{"compound": "ScK₃Te₃", "space_group": "C2/m", "method": "r2SCAN+rVV10", "shortest Sc–Te distance [Å]": 2.72, "K–K nearest-neighbor distance [Å]": 3.29, "shortest K–Te distance [Å]": 3.32}